MgMn2Pd3 in #10 by r²SCAN -> mean Bader basin volume (Mg) 5.4 Å³, mean Bader basin volume (Mn) 11.8 Å³, mean Bader basin volume (Pd) 20.4 Å³
Mn3PSe8 in #166 by r2SCAN+rVV10 -> mean Bader basin volume (Mn) 10.0 Å³, mean Bader basin volume (P) 13.1 Å³, mean Bader basin volume (Se) 26.8 Å³
Na3TlCl6 in #5 by r2SCAN+rVV10 -> mean Bader basin volume (Na) 9.0 Å³, mean Bader basin volume (Tl) 17.6 Å³, mean Bader basin volume (Cl) 34.1 Å³
CoPt3Ge4 in #6 by r²SCAN -> mean Bader basin volume (Co) 11.8 Å³, mean Bader basin volume (Pt) 19.1 Å³, mean Bader basin volume (Ge) 13.9 Å³
CaMo3O(PO4)3 in P21/m by r2SCAN+U -> mean Bader basin volume (Ca) 13.1 Å³, mean Bader basin volume (Mo) 13.5 Å³, mean Bader basin volume (P) 2.8 Å³, mean Bader basin volume (O) 15.2 Å³
Sr8As3PBr4 in #166 by r2SCAN+rVV10 -> mean Bader basin volume (Sr) 20.8 Å³, mean Bader basin volume (As) 45.3 Å³, mean Bader basin volume (P) 43.1 Å³, mean Bader basin volume (Br) 42.7 Å³
C2H3CuN4 in #14 by r2SCAN+rVV10 -> mean Bader basin volume (Cu) 15.5 Å³, mean Bader basin volume (C) 6.1 Å³, mean Bader basin volume (N) 12.5 Å³, mean Bader basin volume (H) 4.2 Å³
MoMn2Co in #225 by r²SCAN -> mean Bader basin volume (Mo) 15.5 Å³, mean Bader basin volume (Mn) 11.3 Å³, mean Bader basin volume (Co) 12.9 Å³
Gd2YMg3Rh2Pd in #38 by r²SCAN -> mean Bader basin volume (Gd) 19.4 Å³, mean Bader basin volume (Y) 16.9 Å³, mean Bader basin volume (Mg) 7.7 Å³, mean Bader basin volume (Rh) 35.5 Å³, mean Bader basin volume (Pd) 40.1 Å³
Ca4Au3In in #25 by r²SCAN -> mean Bader basin volume (Ca) 15.3 Å³, mean Bader basin volume (Au) 37.3 Å³, mean Bader basin volume (In) 38.5 Å³
Tl6MgBr8 in #225 by r2SCAN+rVV10 -> mean Bader basin volume (Tl) 33.0 Å³, mean Bader basin volume (Mg) 6.2 Å³, mean Bader basin volume (Br) 38.2 Å³
Nb3Mo7 in C2/m by r²SCAN -> mean Bader basin volume (Nb) 14.5 Å³, mean Bader basin volume (Mo) 17.0 Å³